Crystal	Symmetry	Method	Result
orthorhombic Ga2Se5	P21212, #18	r2SCANh	unit cell volume 369.9 Å³; number of formula units Z 2
tetragonal Ca3In2O6	I4/mmm, #139	DFT (r2SCAN)	unit cell volume 318.5 Å³; number of atoms in the cell 22
monoclinic Ba2B6O9(OH)4	P21, #4	rev-vdW-DF2	unit cell volume 495.0 Å³; number of formula units Z 2; volume per atom 9.900 Å³
monoclinic Rb2Mn2NiO4	C2/c, #15	PBE+U	unit cell volume 611.6 Å³; number of atoms in the cell 36; volume per atom 16.99 Å³
HfZrS2Se2	C2/m	BEEF-vdW	unit cell volume (12 atoms) 312.9 Å³
rhombohedral Ba15CaHf4Ti12O48	R3m, #160	hybrid DFT (HSE06)	unit cell volume (hexagonal axes) 3185 Å³; number of atoms in the cell 240; volume per atom 13.27 Å³
Ga4NPAs2	P-42m	GFN1-xTB (tight binding)	unit cell volume 164.2 Å³; number of atoms in the cell 8; volume per atom 20.52 Å³
trigonal InAlPAs	P3m1, #156	PET-OMat-S (machine-learned potential)	unit cell volume 99.65 Å³; number of formula units Z 1
tetragonal CuAlS2	P42/m, #84	PET-MAD-S 1.6 (machine-learned potential)	unit cell volume 188.6 Å³; number of formula units Z 2
tetragonal Ti3NbCo8	P-4m2, #115	SevenNet-l3i5 (machine-learned potential)	unit cell volume (Z = 1) 148.6 Å³
Mg4ZnO5	I4/mmm	hybrid DFT (HSE06)	unit cell volume 187.6 Å³; number of formula units Z 2
CsCdTlF4	I4mm	vdW-DF-cx	unit cell volume (14 atoms) 281.9 Å³